- BaPtGaSn2 (space group Imm2): MACE-MPA-0 (machine-learned potential) min. optical phonon freq. at Γ (imag. as negative) 46.86 1/cm
- V<sub>3</sub>Se<sub>4</sub> (space group #12): DFT-r2SCAN net magnetization 0.00 μB/atom
- MoCu<sub>5</sub> (space group #123), (110)-oriented surface, 9.0 Å thick film: DFT-HSE06 (remark: doubtful) density of states within about 0.2 eV of the Fermi energy 0.336 states/eV per atom
- dimolybdenum boride (101) [I4/mcm] grown on molybdenum diphosphide (021) [Cmc2<sub>1</sub>]: r²SCAN+rVV10 work of separation (WoS) 3.88 J/m², minimum interfacial distance 2.11 Å, contact potential difference Φ(Mo<sub>2</sub>B) − Φ(MoP<sub>2</sub>) -0.59 eV